{"compound": "CdZn₂As₂", "space_group": "#137", "method": "r2SCAN+rVV10", "magnetic moment per formula unit [μB]": 0.00}
{"compound": "MnPtCu₂", "space_group": "#123", "method": "vdW-DF", "magnetic moment per formula unit [μB]": 4.62}
{"compound": "TmMg₅Tl₃", "space_group": "#107", "method": "r2SCAN", "remark": "4f moments left out", "magnetic moment per formula unit [μB]": 0.30}
{"compound": "CaMo₂N₂", "space_group": "#166", "method": "r2SCAN", "magnetic moment per formula unit [μB]": 0.00}
{"compound": "Sr2NH", "space_group": "R-3m", "method": "PBE", "magnetic moment per formula unit [μB]": 0.00}
{"compound": "Y₁₂MgCo₅", "space_group": "#71", "method": "r2SCAN", "magnetic moment per formula unit [μB]": 0.00}
{"compound": "Mg₂Ni₄In₃", "space_group": "#166", "method": "r2SCAN", "magnetic moment per formula unit [μB]": 0.00}
{"compound": "CoAgGaSe₂S", "space_group": "#1", "method": "PBEsol+SOC", "remark": "not the ground state", "magnetic moment per formula unit [μB]": 2.89}
{"compound": "NiSnCl₆", "space_group": "#148", "method": "HSE06", "remark": "another spin order may be lower", "magnetic moment per formula unit [μB]": 2.0}
{"compound": "MnSn7O16", "space_group": "R-3", "method": "r2SCANh", "remark": "the magnetic order is undecided", "magnetic moment per formula unit [μB]": 3.00}
{"compound": "BaCuMnS₃", "space_group": "#63", "method": "r2SCAN", "magnetic moment per formula unit [μB]": 4.00}
{"compound": "CsLi₂AlO₃", "space_group": "#40", "method": "r2SCAN", "magnetic moment per formula unit [μB]": 0.00}